Simulation summary

strontium indium selenide SrInSe₂ (P1)
functional: r2SCAN+rVV10 shifted to the HSE06 gap
refractive index at 589 nm (at 14° from a): 2.73
refractive index at 589 nm (at 22° from b): 2.76
refractive index at 589 nm (at 41° from c): 3.01

Zn9Mn3(PO4)8 (P-1)
functional: r2SCAN+U shifted to the HSE06 gap
refractive index at 589 nm (at 51° from b): 1.64
refractive index at 589 nm (at 37° from c): 1.67
refractive index at 589 nm (at 31° from a): 1.67

ordered VI₁.₅Br₁.₅ (Pm)
functional: r2SCAN+U+rVV10 shifted to the HSE06 gap
refractive index at 589 nm (at 14° from a): 2.52
refractive index at 589 nm (at 43° from c): 2.79
refractive index at 589 nm (along b): 2.86

actinium iron chromium oxide Ac₂FeCrO₆ (P4/mmm)
functional: r2SCAN+U shifted to the HSE06 gap
refractive index at 589 nm (across c): 2.27
refractive index at 589 nm (along c): 2.25

gold aluminum sulfide AuAlS₂ (C2/c)
functional: r2SCAN+rVV10 shifted to the HSE06 gap
refractive index at 589 nm (along b): 2.14
refractive index at 589 nm (at 15° from c): 2.23
refractive index at 589 nm (at 16° from a): 2.49

copper chromium zirconium sulfide CuCrZrS₄ (P2)
functional: r2SCAN shifted to the HSE06 gap
refractive index at 589 nm (along b): 3.94
refractive index at 589 nm (at 45° from c): 3.97
refractive index at 589 nm (at 38° from a): 4.26

K5Tl3O (Cmcm)
functional: r2SCAN shifted to the HSE06 gap
refractive index at 589 nm (along a): 3.48
refractive index at 589 nm (along b): 2.18
refractive index at 589 nm (along c): 2.78

GeMoO4 (I41md)
functional: r2SCAN+U shifted to the HSE06 gap
refractive index at 589 nm (across c): 2.01
refractive index at 589 nm (along c): 1.92

Cu1 Er3 Ge1 S7 (P6₃)
functional: r2SCAN shifted to the HSE06 gap
refractive index at 589 nm (across c): 2.77
refractive index at 589 nm (along c): 2.72

barium zinc tin sulfide BaZnSnS₄ (Fdd2)
functional: r2SCAN+rVV10 shifted to the HSE06 gap
refractive index at 589 nm (along a): 2.34
refractive index at 589 nm (along b): 2.26
refractive index at 589 nm (along c): 2.43

SrCaSn2Te4 (P2/m)
functional: r2SCAN+rVV10 shifted to the HSE06 gap
refractive index at 589 nm (perpendicular to the ab plane): 3.87
refractive index at 589 nm (along b): 4.36
refractive index at 589 nm (along a): 4.38

Ac1 Br1 N2 Pu1 (P2₁/m)
functional: r2SCAN shifted to the HSE06 gap
refractive index at 589 nm (along b): 3.00
refractive index at 589 nm (at 51° from a): 2.28
refractive index at 589 nm (at 30° from c): 2.64

cadmium titanium oxide CdTiO₃ (Pmc2₁)
functional: r2SCAN shifted to the HSE06 gap
refractive index at 589 nm (along a): 2.43
refractive index at 589 nm (along b): 2.44
refractive index at 589 nm (along c): 2.42

potassium lithium neptunium iodide KLi₂NpI₆ (R3)
functional: r2SCAN+rVV10 shifted to the HSE06 gap
refractive index at 589 nm (across c): 1.93
refractive index at 589 nm (along c): 1.94

CaLaCr2O6 (Pmn21)
functional: r2SCAN+U shifted to the HSE06 gap
refractive index at 589 nm (along a): 2.05
refractive index at 589 nm (along b): 0.81
refractive index at 589 nm (along c): 0.83

potassium strontium titanium oxide K₂SrTiO₄ (Pmn2₁)
functional: r2SCAN shifted to the HSE06 gap
refractive index at 589 nm (along a): 1.73
refractive index at 589 nm (along b): 1.71
refractive index at 589 nm (along c): 1.72